First-principles data

* NaCdCl3 (R-3, rhombohedral): r2SCAN+rVV10 splitting of the top two valence bands 0.00 eV